According to Boltzmann equation in r2SCAN+U, ferric oxide (Fe<sub>2</sub>O<sub>3</sub>) (#206) has a coherence fraction κ<sub>C</sub>/κ<sub>L</sub> at room temperature (r2SCAN+U, BTE) of 12.99 % and a mean relative phonon linewidth at room temperature (r2SCAN+U) of 2.2 %.
According to Boltzmann equation in r2SCAN+U, BiNiO<sub>4</sub> (#109) has a coherence fraction κ<sub>C</sub>/κ<sub>L</sub> at room temperature (r2SCAN+U, BTE) of 4.00 % and an average frequency-normalised phonon broadening at room temperature from r2SCAN+U Boltzmann transport calculations of 1.60 %.
According to Boltzmann equation in r2SCAN+U, crednerite CuMnO<sub>2</sub> has a coherence fraction κ<sub>C</sub>/κ<sub>L</sub> at room temperature (r2SCAN+U, BTE) of 1.00 % and a mean relative phonon linewidth at room temperature (r2SCAN+U) of 1.9 %.
According to Boltzmann equation in r2SCAN+U, ZnMnTi2O6 (R3) has a coherence fraction κ<sub>C</sub>/κ<sub>L</sub> at room temperature (r2SCAN+U, BTE) of 9.22 % and an average frequency-normalised phonon broadening at room temperature from r2SCAN+U Boltzmann transport calculations of 3.01 %.